Calculated properties

tantalum molybdenum chromium carbide TaMoCrC (P4/nmm) / r2SCAN / unit cell volume 210.2 Å³ / number of formula units Z 4 / volume per atom 13.14 Å³
Ta<sub>5</sub>NbMo<sub>6</sub> intermetallic (Immm) / r2SCAN / unit-cell volume (Z = 2) 399.3 Å³
Nb5W (Cmmm) / B3LYP / unit cell volume (Z = 2) 215.2 Å³ / volume per atom 17.93 Å³
lanthanum rhodium germanide LaRhGe<sub>2</sub> (Cmcm) / r2SCAN / cell volume V (16 atoms) 330.9 Å³
Ir<sub>4</sub>CuNi<sub>3</sub> intermetallic (Fmm2) / PBEsol / cell volume 401.7 Å³ / number of formula units Z 4
Mo<sub>6</sub>CoIr intermetallic (Pm-3) / PBE / unit-cell volume (8 atoms) 120.8 Å³
Mg3Y4Al (P4/mmm) / HISS / cell volume V 213.2 Å³ / number of atoms in the cell 8
ZnMgPtSb (F-43m) / N12 / cell volume V (Z = 4) 282.9 Å³
BPH<sub>5</sub>Br (Cmc2<sub>1</sub>) / rev-vdW-DF2 / unit-cell volume (Z = 4) 444.1 Å³
La<sub>2</sub>CoIn intermetallic (Cmcm) / PBEsol / unit cell volume 413.1 Å³ / number of formula units Z 4
AgSbF<sub>2</sub>Br<sub>2</sub> (P4mm) / PBE+D3(BJ) / volume of the conventional unit cell 127.4 Å³ / number of atoms in the cell 6
Cu<sub>6</sub>AlGa intermetallic (Pmm2) / PBE / conventional cell volume 101.5 Å³ / number of atoms in the cell 8